Computed values

We ran r²SCAN+rVV10 on Rb4La3ScSe8 (space group R-3m) and found that its hull distance is 26 meV per atom, its cohesion energy is 4.62 eV per atom and its mass density is 4.64 g/cm3.
When BaAgAl (space group C2/m) is calculated with DFT-r2SCAN, the real part of the dielectric function at 633 nm is -1.2 and the ε″(633 nm) is 16.
We ran DFT-r2SCAN on Mg14SnSi (space group P-6m2) and found that its DOS at EF is 0.41 per eV per atom.
When Sc2TiN3 (space group Immm) is calculated with DFT-r2SCAN, the mean atomic volume is 10.6 Å³ per atom.